First-principles data

cubic Fe15 Pd1 (No. 221) was studied in r2SCAN, where its cell volume V (16 atoms) equals 191.4 Å³.